Computed values

According to CHGNet 0.3.0 (machine-learned potential), PdO2 in I4_1/amd has a unit cell volume (12 atoms) of 156.9 Å³ and a volume per atom of 13.08 Å³.
At the r2SCAN meta-GGA level, SrSnS2 in Pmn2_1 shows a unit cell volume (8 atoms) of 213.4 Å³.
According to r2SCAN meta-GGA, VW4Si3 in I4/mcm has a unit cell volume (Z = 4) of 445.0 Å³.
According to r2SCAN meta-GGA, InAlPb2 in P4/mmm has a unit cell volume of 108.4 Å³ and a number of atoms in the cell of 4.
According to r²SCAN+rVV10, Ca3Bi2F in Pnma has a unit cell volume of 664.3 Å³ and a number of formula units Z of 4.
According to r²SCAN+rVV10, Sb4(AsN2)(N3)11 in P1 has a unit cell volume of 584.8 Å³, a number of atoms in the cell of 40 and a volume per atom of 14.62 Å³.
According to SCAN, ScGaB2N4 in P-42m has a unit cell volume of 71.82 Å³ and a number of formula units Z of 1.
At the r2SCAN meta-GGA level, CdNiSeTe in Cm shows a unit cell volume of 205.3 Å³, a number of formula units Z of 2 and a volume per atom of 25.66 Å³.
According to r2SCAN meta-GGA, Au3CuNi2Sn2 in Amm2 has a unit cell volume of 268.2 Å³, a number of formula units Z of 2 and a volume per atom of 16.76 Å³.
According to r²SCAN+U, NaFe2F6 in Cmmm has a unit cell volume (Z = 4) of 448.6 Å³.
According to HISS, CaAs2 in P2_1/m has a unit cell volume (Z = 2) of 138.6 Å³.
At the PET-OMat-S (machine-learned potential) level, Ru3Ir in P-6m2 shows a unit cell volume (4 atoms) of 55.78 Å³.